Computed values

r2SCAN run on γ-TeO2 (space group P212121) finished: bulk modulus = 28 GPa; vs observed: TeO2 (paratellurite, P41212): bulk modulus 43.7 GPa (298 K, adiabatic)
r2SCAN with HSE06 band edges run on SrSc2O4 (strontium scandate) (space group Pnma, orthorhombic), Mg_Sc center, Wyckoff position 4c at (0.07, 0.25, 0.39) finished: zero phonon line (electron capture at charge 0) = 4.23 eV, relaxation energy (electron capture at charge 0) = 1.24 eV, mean phonon energy (electron capture at charge 0) = 58 meV, lower bound on the Huang Rhys factor (electron capture at charge 0) = 21.2, classical barrier to nonradiative capture (electron capture at charge 0) = 1.80 eV, emission peak if radiative (electron capture at charge 0) = 2.99 eV
r2SCAN+rVV10 run on film of Im-3m V(110) on P63/mcm Ti5Si3(10-10) finished: work of separation = 5.10 J/m², shortest distance across = 2.43 Å, contact potential = 0.314 eV
r2SCAN+rVV10 run on KSrPmCl6 (space group P-31c) finished: mean Bader basin volume (K) = 22.0 Å³, mean Bader basin volume (Sr) = 19.0 Å³, mean Bader basin volume (Pm) = 17.9 Å³, mean Bader basin volume (Cl) = 37.7 Å³
r2SCAN run on V5Cr (space group Cmmm, orthorhombic) finished: colour CIELAB (L*) = 78, colour CIELAB (a*) = -1, colour CIELAB (b*) = 0.00, colour CIELAB (C*) = 1
r2SCAN run on La3MgAlS7 (space group P63, hexagonal) (remark: signs depend on the cell's orientation) finished: electrons' part of the Pockels coefficient (r13) = 0.02 pm/V, electrons' part of the Pockels coefficient (r33) = 0.18 pm/V, electrons' part of the Pockels coefficient (r51) = 0.02 pm/V, electrons' part of the Pockels coefficient (r41) = 0.00 pm/V
SevenNet-l3i5+D3(BJ) (machine-learned potential) run on Ba3Sc3Ge2SbO14 (space group P321, trigonal) finished: lowest optical phonon at the zone centre (negative if imaginary) = -68.95 cm⁻¹
r2SCAN run on SmOs2B2 (space group Fddd, orthorhombic), 189Os Mössbauer spectrum finished: isomer shift against a source of ¹⁸⁹Ir (Os) = -0.85 mm/s
r2SCAN run on Ag2ZnPbS4 (space group I-4, tetragonal) finished: lattice constant a = 5.838 Å, lattice constant c = 11.13 Å, density = 5.396 g/cm³, mean distance to the nearest neighbour = 2.414 Å
r2SCAN run on half-Heusler yttrium platinum antimonide finished: electrons per atom (filled shells, Sb 5p) = 3.6, band centre from the valence band top (filled shells, Sb 5p) = -3.48 eV
r2SCAN run on TiNb2Sn (space group P4/mmm, tetragonal) finished: states at the Fermi level per eV per atom of its element (Ti 3d) = 1.04, states at the Fermi level per eV per atom of its element (Nb 4d) = 0.68, states at the Fermi level per eV per atom of its element (Sn 5s) = 0.003, states at the Fermi level per eV per atom of its element (Sn 5p) = 0.11
r2SCAN run on Y6PtO12 (space group R-3, rhombohedral) (remark: may be too low, without LO-TO splitting) finished: highest phonon frequency = 661 cm-1
r2SCAN run on ZnGeAsP (space group I212121), (114) surface (remark: may be polar) finished: surface energy = 0.90 J/m2
r2SCAN run on ZrRuAl (space group P31m, trigonal) finished: lattice constant a = 7.289 Å, lattice constant c = 3.322 Å
r2SCAN run on NdAlGe2O7 (space group P21/c, monoclinic) finished: rms displacement at 298 K (Nd, a) = 0.067 Å, rms displacement at 298 K (Nd, b) = 0.057 Å, rms displacement at 298 K (Nd, c) = 0.065 Å, rms displacement at 298 K (Al, a) = 0.065 Å, rms displacement at 298 K (Al, b) = 0.071 Å, rms displacement at 298 K (Al, c) = 0.060 Å
r2SCAN with HSE06 band edges run on SrCu2O2 (space group I41/amd), Sr vacancy, in the growth that favours it most (remark: further charges may be stable) finished: formation energy with Fermi level in mid gap = -0.39 eV
r2SCAN and r2SCAN+rVV10 run on Zn2TeSe (space group P-4m2) finished: electronic permittivity = 7.18, ionic permittivity = 2.84, refractive index = 2.68, birefringence = 0.000, reflectance below the gap = 0.208, electronic polarisability = 16.2 Å³ per formula unit
r2SCAN run on CuFe2Se4 (space group Fd-3m) finished: colour CIELAB (L*) = 70, colour CIELAB (a*) = 1, colour CIELAB (b*) = 1, colour CIELAB (C*) = 1
r2SCAN run on ZnScInSSe3 (space group P1) finished: energy of formation = -1.11 eV/atom
r2SCAN run on Ba3Mg7Zn2 (space group R-3m, rhombohedral) finished: states at the Fermi level per eV per atom of its element (Ba 5d) = 1.31, states at the Fermi level per eV per atom of its element (Zn 3d) = 0.005
r2SCAN run on LaIrAs (space group I41md, tetragonal) finished: plasma energy = 3.1 eV, root mean square Fermi speed = 0.40 ×10⁶ m/s, coupling weighted logarithmic mean phonon energy = 9.7 meV, coupling weighted root mean square phonon energy = 12 meV, lambda times mean square phonon energy = 120 meV², phonon energy below which half of lambda lies = 9.5 meV
HSE06 run on γ-Sr2GeSe4, Sb_Ge center finished: transition level above valence band (+1/0) = 1.84 eV, transition level below conduction band (+1/0) = 0.87 eV, transition level above valence band (0/-1) = 2.04 eV, transition level below conduction band (0/-1) = 0.66 eV
r2SCAN run on BaPd2In9 (space group P6/mmm, hexagonal) finished: interband ε2 (3 eV) = 7.9, interband ε2 (5 eV) = 4.2
r2SCAN shifted to the HSE06 gap run on β-zinc pyrovanadate finished: refractive index at 589 nm (at 5° from a) = 2.21, refractive index at 589 nm (nearly perpendicular to the ab plane) = 2.30, refractive index at 589 nm (along b) = 2.32
r2SCAN+rVV10 with HSE06 band edges run on R-3m Bi2Te2S(0001) on R-3m KPrS2(0001) (remark: 4f levels left out) finished: valence offset (film less substrate) = -0.982 eV, conduction offset (film less substrate) = -3.82 eV
r2SCAN + SOC run on TiFeNiPt (space group Pmmm, orthorhombic) finished: orbital moments (spins along b, Pt) = 0.034 μB
r2SCAN+rVV10 run on (001)-oriented Y6Si2TeSe3 surface (space group C2/m, monoclinic), terminated by a half layer of Te over Y finished: outer atoms move out from slab middle (Te) = 0.22 Å
r2SCAN+U run on Rb3ZnMn2F9 (space group P-3m1, trigonal) finished: energy above hull = 0.0 meV/atom, density = 4.52 g/cm³
r2SCAN run on Pd12In3Sb (space group P4/mmm, tetragonal) finished: energy of formation = -0.46 eV/atom
r2SCAN+rVV10 run on Na2ScGaI6 (space group R3, rhombohedral) finished: mean Bader charge (Na) = 0.86 e, mean Bader charge (Sc) = 1.81 e, mean Bader charge (Ga) = 0.58 e, mean Bader charge (I) = -0.69 e
r2SCAN run on V2NiRh9 (space group P4/mmm, tetragonal) finished: net moment = 0.00 μB/atom
r2SCAN+rVV10 run on CaGeCl4 (space group C2, monoclinic) finished: energy above hull = 52 meV/atom, cohesive energy = 3.75 eV/atom, density = 2.61 g/cm³